Calculations on Li7Nb8O24 (space group P1) with r2SCAN shifted to the HSE06 gap yield a calculated E_onset − Eg of 0.06 eV, a direct optical absorption onset E_onset at 10 μm⁻¹ of 5.37 eV, a linear absorption coefficient (direct transitions, 589 nm) of 0.00 per μm and a limiting efficiency of a 0.5-micrometre-thick solar cell based on the direct absorption spectrum of 14.1 %. With r2SCAN + SOC, we obtain for Sc2TiTe4 (space group C2/m) a titanium orbital moment m_orb for the [−0.36 0.35 1] spin direction of -0.010 μB and a titanium orbital moment m_orb for the [0.51 −0.30 1] spin direction of -0.031 μB. Calculations on K2CaSnBr6 (space group R3) with r2SCAN+rVV10 yield a K 3p orbital occupancy per atom of 6.0, a K 3p-band center vs. VBM (occupied states) of -12.69 eV, a Sn 5s orbital occupancy per atom of 2.0, a Sn 5s-band center vs. VBM (occupied states) of -4.70 eV, a Sn 5p orbital occupancy per atom of 1.4 and a Br 4p orbital occupancy per atom of 5.6. Calculations on ScRhAs (space group Pnma) with DFT (r2SCAN) yield an As 4p orbital occupancy per atom of 3.8 and a barycentre of the filled part of the As 4p band referenced to the Fermi energy of -4.41 eV. With DFT (r2SCAN), we obtain for Zr3InN (space group Pm-3m) an average surface energy γ_avg of the Wulff particle of 1.569 J/m2, a fractional area of the dominant set of symmetry-equivalent faces on the Wulff polyhedron of 51 %, a Wulff shape flatness of 1, an elongation of the Wulff polyhedron of 1, a particle sphericity from the Wulff construction of 0.94 and an energy of formation of a 5 nm nanocrystal of -0.733 eV per atom. Calculations on Mn6SbO12 (space group R-3) with r2SCAN+U (remark: may be too low, without LO-TO splitting) yield a largest phonon frequency in the Brillouin zone of 751 cm⁻¹. Calculations on the (0001) surface plane of Ti6Pb2O (space group P-3m1) (terminated by a half layer of O over Pb) with DFT (r2SCAN) yield a surface energy of 1.24 J/m2. Calculations on Eu(OH)Br·2H2O (space group P4/nmm) with r2SCAN+rVV10 shifted to the HSE06 gap yield a RI (long-wavelength limit) of 1.73, a high-frequency dielectric constant of 2.98, a RI at 589 nm of 1.75, a long-wavelength birefringence of 0.020, a refractive-index anisotropy at 589 nm of 0.024 and a νd of 36. With DFT (r2SCAN), we obtain for Li8USe6 (space group R-3) a shortest Li–Se bond length of 2.52 angstrom and a shortest U–Se bond length of 2.85 angstrom. With r2SCAN + SOC, we obtain for RbCaInCl4 (space group I4mm) a spin splitting ΔEVB of 11 meV, a conduction-band spin splitting of 10 meV and a spin-splitting coefficient α for conduction electrons of 0.12 eV Å. With DFT (r2SCAN), we obtain for Sr2Pt3In4 (space group P-62m) an electronic density of states at the Fermi level N(EF) of 0.42 per eV per atom. With Boltzmann equation in r2SCAN, we obtain for Th3PN3 (space group R-3) an off-diagonal share of the lattice thermal conductivity at 300 K from r2SCAN Boltzmann transport of 1.66 %, a ratio of maximum to minimum directional lattice thermal conductivity at 300 K from the Boltzmann transport equation with the r2SCAN functional of 1.95, a 300 K lattice thermal conductivity (LTC) in the lowest-κ direction from r2SCAN Boltzmann transport calculations of 5.77 W m-1 K-1, an average frequency-normalised phonon linewidth at 300 K (Boltzmann transport, r2SCAN) of 1.09 % and an average lattice thermal conductivity at 300 K from the Boltzmann transport equation with r2SCAN of 9.42 W m-1 K-1. With DFT (r2SCAN), we obtain for ScHf (space group P-6m2) a ΔHf of 0.04 eV per atom. Calculations on Li59AuNb12O60 (space group P2/m) with hybrid DFT (HSE06) yield a calculated electronic band gap Eg with SOC included of 3.19 eV. With DFT (r2SCAN), we obtain for HfNbN (space group P4/nmm) a real permittivity ε′ at 633 nm of -8.6 and an imaginary part of the dielectric function at 633 nm of 13. With DFT (r2SCAN), we obtain for a neutral vacant Sn site in MgRuSn4 (space group I4/mcm) (tin chemical potential at its upper limit) an unrelaxed E_form of 1.62 eV. Calculations on MgHf2Ru5B2 (space group P4/mbm) with DFT (r2SCAN) yield a calculated electronic band gap Eg with SOC included of 0.00 eV. Calculations on RbPd4As2 (space group Cmmm) with DFT (r2SCAN) yield an atomic volume of 21.1 Å³ per atom. Calculations on GeSi3 (space group Cm) with hybrid DFT (HSE06) yield a calculated direct gap Eg,dir of 1.419 eV. With r2SCAN+rVV10, we obtain for K2Hg3Sn2 (space group R-3m) a G of 4 GPa and an E of 11 GPa. With r2SCAN shifted to the HSE06 gap, we obtain for Rb2BaOs2O7 (space group I4/mmm) a RI (long-wavelength limit) of 2.57, a high-frequency dielectric constant of 6.63, a RI at 589 nm of 3.06, a long-wavelength birefringence of 0.273, a refractive-index anisotropy at 589 nm of 0.623 and a direct optical absorption onset E_onset at 1 μm⁻¹ of 2.40 eV. With DFT (r2SCAN), we obtain for Nb12IrAu3 (space group Pmmm) an electronic density of states at the Fermi level N(EF) of 1.24 per eV per atom. With DFT (r2SCAN), we obtain for TaNiRhPt (space group I-4m2) a stiffness coefficient c11 of 359 GPa, a stiffness coefficient c12 of 223 GPa, a stiffness coefficient c13 of 218 GPa, a stiffness coefficient c33 of 398 GPa, a stiffness coefficient c44 of 137 GPa and a stiffness coefficient c66 of 181 GPa. Calculations on the (010) surface of Rb2AuCuTe2 (space group C2/m) (8.1 Å film) with DFT-PBEsol yield a surface ionization potential (IP) of 3.12 eV.